[r2SCAN meta-GGA] tetragonal Ag₂PdZr in No. 139: conventional cell volume = 140.0 Å³, number of formula units Z = 2
[r2SCAN+rVV10] cubic AcLiCs₂Cl₆ in No. 225: conventional cell volume = 1248 Å³, number of atoms in the cell = 40
[r2SCAN meta-GGA] rhombohedral Y₈As₄PS₃ in No. 166: conventional cell volume (hexagonal axes) = 1110 Å³, number of atoms in the cell = 48, volume per atom = 23.13 Å³
[DFT (PBEsol)] trigonal TiZrMoN₃ in No. 156: conventional cell volume = 61.73 Å³, number of atoms in the cell = 6
[DFT (PBEsol)] orthorhombic InCu₂Sr₂ in No. 71: conventional cell volume = 245.7 Å³, number of atoms in the cell = 10
[optB88-vdW] HgZn4As3 in P4/mmm: conventional cell volume = 178.4 Å³, number of formula units Z = 1
[r2SCAN meta-GGA] LaNiCu2 in R3m: conventional cell volume (hexagonal axes) = 215.3 Å³, number of formula units Z = 3, volume per atom = 17.94 Å³
[r2SCAN meta-GGA] trigonal Nb₄CP₃ in No. 156: conventional cell volume = 238.5 Å³, number of formula units Z = 2